Simulation summary

| Crystal | Theory | Remark | Result |
|---|---|---|---|
| FeP<sub>2</sub>(010) grown on LaRhO<sub>3</sub>(110) | r2SCAN+rVV10 with HSE06 band edges | - | VBM of FeP<sub>2</sub> relative to LaRhO<sub>3</sub> -0.204 eV; CBM of FeP<sub>2</sub> relative to LaRhO<sub>3</sub> -0.736 eV |
| Si(100) grown on Sr<sub>4</sub>P<sub>2</sub>O(001) | r2SCAN+rVV10 with HSE06 band edges | - | VBM of Si relative to Sr<sub>4</sub>P<sub>2</sub>O 0.491 eV; CBM of Si relative to Sr<sub>4</sub>P<sub>2</sub>O -0.298 eV |
| Se(10-10) grown on NaH(100) | r2SCAN+rVV10 with HSE06 band edges | - | VBM of Se relative to NaH 0.0331 eV; CBM of Se relative to NaH -3.29 eV |
| monoclinic HfZrO<sub>4</sub>(001) [ferroelectric hafnia (100)] grown on BaS(100) | r2SCAN+rVV10 with HSE06 band edges | - | VBM of HfZrO<sub>4</sub> relative to BaS -1.92 eV; CBM of HfZrO<sub>4</sub> relative to BaS 0.736 eV |
| BaNb<sub>2</sub>O<sub>6</sub>(021) grown on GaAs(100) | r2SCAN+rVV10 with HSE06 band edges | - | VBM of BaNb<sub>2</sub>O<sub>6</sub> relative to GaAs -4.31 eV; CBM of BaNb<sub>2</sub>O<sub>6</sub> relative to GaAs -1.28 eV |
| ZnGeP<sub>2</sub>(100) grown on ZnSiAs<sub>2</sub>(100), fit 3 | HSE06 | not checked against measurements | VBM of ZnGeP<sub>2</sub> relative to ZnSiAs<sub>2</sub> -0.24 eV; CBM of ZnGeP<sub>2</sub> relative to ZnSiAs<sub>2</sub> -0.07 eV |
| F-43m GaAs(100) on I-42d ZnSiAs2(100), fit 3 | HSE06 | not checked against measurements | VBM of GaAs relative to ZnSiAs<sub>2</sub> 0.11 eV; CBM of GaAs relative to ZnSiAs<sub>2</sub> -0.25 eV |
| MgO<sub>2</sub>H<sub>2</sub>(0001) grown on BaMg<sub>2</sub>Bi<sub>2</sub>(0001), fit 2 | r2SCAN+rVV10 with HSE06 band edges | - | VBM of MgO<sub>2</sub>H<sub>2</sub> relative to BaMg<sub>2</sub>Bi<sub>2</sub> -4.60 eV; CBM of MgO<sub>2</sub>H<sub>2</sub> relative to BaMg<sub>2</sub>Bi<sub>2</sub> 1.37 eV |
| Pnma Rb2ZnCl4(001) on Aea2 Si2CN4(100) | r2SCAN+rVV10 with HSE06 band edges | - | VBM of Rb<sub>2</sub>ZnCl<sub>4</sub> relative to Si<sub>2</sub>CN<sub>4</sub> -1.66 eV; CBM of Rb<sub>2</sub>ZnCl<sub>4</sub> relative to Si<sub>2</sub>CN<sub>4</sub> -1.46 eV |
| Li<sub>2</sub>O(111) grown on Bi<sub>2</sub>O<sub>2</sub>Se(112) | r2SCAN+rVV10 with HSE06 band edges | - | VBM of Li<sub>2</sub>O relative to Bi<sub>2</sub>O<sub>2</sub>Se -0.866 eV; CBM of Li<sub>2</sub>O relative to Bi<sub>2</sub>O<sub>2</sub>Se 4.85 eV |
| SrTa<sub>2</sub>O<sub>6</sub>(100) grown on ZnSe(110) | r2SCAN+rVV10 with HSE06 band edges | - | VBM of SrTa<sub>2</sub>O<sub>6</sub> relative to ZnSe -3.71 eV; CBM of SrTa<sub>2</sub>O<sub>6</sub> relative to ZnSe -1.25 eV |
| SiGe(110) grown on Si<sub>3</sub>Ge(112) [diamond structure (110)] | r2SCAN+rVV10 with HSE06 band edges | not checked against measurements | VBM of SiGe relative to Si<sub>3</sub>Ge 0.21 eV; CBM of SiGe relative to Si<sub>3</sub>Ge 0.40 eV |
| K<sub>2</sub>HgO<sub>2</sub>(001) grown on ZnSe(110) | r2SCAN+rVV10 with HSE06 band edges | - | VBM of K<sub>2</sub>HgO<sub>2</sub> relative to ZnSe 1.83 eV; CBM of K<sub>2</sub>HgO<sub>2</sub> relative to ZnSe 2.77 eV |
| Ga<sub>2</sub>Se<sub>3</sub>(010) grown on SiC(110) [F-43m] | r2SCAN+rVV10 with HSE06 band edges | - | VBM of Ga<sub>2</sub>Se<sub>3</sub> relative to SiC 0.11 eV; CBM of Ga<sub>2</sub>Se<sub>3</sub> relative to SiC -0.06 eV |
| AgInS<sub>2</sub>(110) grown on Ge(110) | HSE06 | not checked against measurements | VBM of AgInS<sub>2</sub> relative to Ge -1.40 eV; CBM of AgInS<sub>2</sub> relative to Ge -0.65 eV |
| Ag<sub>2</sub>BaGeS<sub>4</sub>(001) grown on BaSnO<sub>3</sub>(100) | r2SCAN+rVV10 with HSE06 band edges | - | VBM of Ag<sub>2</sub>BaGeS<sub>4</sub> relative to BaSnO<sub>3</sub> 2.65 eV; CBM of Ag<sub>2</sub>BaGeS<sub>4</sub> relative to BaSnO<sub>3</sub> 1.70 eV |
| I-42d CdSiAs2(110) on P-4m2 AlGaAs2(100) [zincblende (110)] | r2SCAN+rVV10 with dielectric-dependent hybrid r2SCAN band edges | not checked against measurements | VBM of CdSiAs<sub>2</sub> relative to AlGaAs<sub>2</sub> 0.11 eV; CBM of CdSiAs<sub>2</sub> relative to AlGaAs<sub>2</sub> -0.21 eV |
| hexagonal CuI(10-10) grown on BaSnO<sub>3</sub>(100) | r2SCAN+rVV10 with HSE06 band edges | - | VBM of CuI relative to BaSnO<sub>3</sub> 1.93 eV; CBM of CuI relative to BaSnO<sub>3</sub> 1.93 eV |
| cubic ZrO<sub>2</sub>(110) grown on BaMgF<sub>4</sub>(010) | r2SCAN+rVV10 with HSE06 band edges | - | VBM of ZrO<sub>2</sub> relative to BaMgF<sub>4</sub> 3.56 eV; CBM of ZrO<sub>2</sub> relative to BaMgF<sub>4</sub> -0.91 eV |
| MgSiAs<sub>2</sub>(110) grown on AgAlS<sub>2</sub>(110) | r2SCAN+rVV10 | not checked against measurements | VBM of MgSiAs<sub>2</sub> relative to AgAlS<sub>2</sub> 0.96 eV; CBM of MgSiAs<sub>2</sub> relative to AgAlS<sub>2</sub> -0.12 eV |
| CuAlSe<sub>2</sub>(110) grown on Ge(110) | r2SCAN+rVV10 with HSE06 band edges | not checked against measurements | VBM of CuAlSe<sub>2</sub> relative to Ge -1.34 eV; CBM of CuAlSe<sub>2</sub> relative to Ge 0.29 eV |
| Ga<sub>2</sub>AsP(001) [zincblende (100)] grown on SrBi<sub>2</sub>Ta<sub>2</sub>O<sub>9</sub>(100) | r2SCAN+rVV10 with HSE06 band edges | - | VBM of Ga<sub>2</sub>AsP relative to SrBi<sub>2</sub>Ta<sub>2</sub>O<sub>9</sub> 2.32 eV; CBM of Ga<sub>2</sub>AsP relative to SrBi<sub>2</sub>Ta<sub>2</sub>O<sub>9</sub> 0.35 eV |
| Fm-3m MgO(100) on F-43m CdS(100) | r2SCAN+rVV10 with HSE06 band edges | - | VBM of MgO relative to CdS -0.71 eV; CBM of MgO relative to CdS 3.87 eV |
| CdSnAs<sub>2</sub>(101) grown on AgAlTe<sub>2</sub>(101), fit 2 | r2SCAN+rVV10 with dielectric-dependent hybrid r2SCAN band edges | this method missed its lab check | VBM of CdSnAs<sub>2</sub> relative to AgAlTe<sub>2</sub> 0.70 eV; CBM of CdSnAs<sub>2</sub> relative to AgAlTe<sub>2</sub> -1.40 eV |